First-principles data

[r²SCAN+rVV10, against HSE06's band edges] carbon dioxide (CO2) (Pa-3, #205), H in an interstitial position: deepest defect transition level, from the nearer of the VBM and CBM = 3.87 eV, E_C − E_D = 4.87 eV, defect acceptor level above the valence band edge = 5.35 eV, formation energy of interstitial H⁺ with the Fermi level at the valence band maximum = -1.22 eV
[r²SCAN+rVV10, against HSE06's band edges] Al2MgS2Te2 (C2, #5), Be-on-Al substitution: deepest defect transition level, from the nearer of the VBM and CBM = 0.99 eV, defect acceptor level above the valence band edge = 0.99 eV, classical barrier for nonradiative carrier capture = 0.29 eV, E_peak of the acceptor emission = 0.88 eV